Computed values

CaAu3Zn3 [P6_3/m]; DFT-PBEsol; unit cell volume 248.5 Å³; number of atoms in the cell 14
NaLaGeSe4 [Ama2]; r2SCAN+rVV10; volume of the conventional unit cell 740.9 Å³; number of atoms in the cell 28
MgCd3TeS3 [P3m1]; r2SCAN+rVV10; unit cell volume (8 atoms) 212.7 Å³
TaMo [Cmmm]; DFT (LDA); unit cell volume (4 atoms) 63.90 Å³
NaCl-type InSe; rev-vdW-DF2; unit cell volume (Z = 4) 203.9 Å³
ZnPSe2S [P-1]; MACE-MPA-0+D3(BJ) (machine-learned potential); unit cell volume (Z = 2) 215.6 Å³
NpCo2 [R3m]; DFT-r2SCAN; unit-cell volume (hexagonal axes) 267.7 Å³; number of formula units Z 6; volume per atom 14.87 Å³
β-acetonitrile (C2H3N); r2SCAN+D3(BJ); cell volume (Z = 4) 228.1 Å³
Nb; MACE-MPA-0 (machine-learned potential); conventional cell volume (2 atoms) 36.50 Å³
Sc3Au2In3 [P-62m]; DFT-r2SCAN; volume of the conventional unit cell 168.7 Å³; number of atoms in the cell 8
ScHf6TiN10 [P-1]; DFT-r2SCAN; conventional cell volume 224.3 Å³; number of formula units Z 1
N2S3O [Cc]; optB86b-vdW; cell volume V 439.9 Å³; number of formula units Z 4
Ni6Sb2O11 [P-1]; r2SCAN+U; unit-cell volume 206.7 Å³; number of formula units Z 1
Ti4AuC2S [P-6m2]; DFT-r2SCAN; cell volume V (8 atoms) 105.4 Å³; volume per atom 13.18 Å³
MnCrVO5 [C2/c]; PBE+U; volume of the conventional unit cell 404.8 Å³; number of formula units Z 4; volume per atom 12.65 Å³
MoW3Rh8 [P-1]; DFT-PBEsol; unit cell volume 337.2 Å³; number of formula units Z 2
NaSbSe2 [P6_3/mmc]; r2SCAN+rVV10; volume of the unit cell (8 atoms) 206.4 Å³; volume per atom 25.80 Å³
Fe9Al8In4 [P1]; DFT-r2SCAN; unit cell volume 311.1 Å³; number of formula units Z 1; volume per atom 14.81 Å³
ordered HfSi0.75Ge0.25 [Pm]; DFT-PBEsol; cell volume V 135.6 Å³; number of atoms in the cell 8
BaS2 [Immm]; DFT-PBEsol; conventional cell volume (6 atoms) 175.2 Å³; volume per atom 29.20 Å³
MgMnTe2 [Imm2]; r2SCAN+rVV10; cell volume (16 atoms) 402.7 Å³
IrGa3 [P4_2/mnm]; DFT-r2SCAN; volume of the unit cell 281.0 Å³; number of formula units Z 4
Al7P2As4Sb [R3m]; GFN1-xTB (tight binding); cell volume (hexagonal axes) 923.4 Å³; number of formula units Z 3
BaSrSbI [R3m]; optB88-vdW; volume of the unit cell (hexagonal axes, Z = 3) 519.3 Å³; volume per atom 43.27 Å³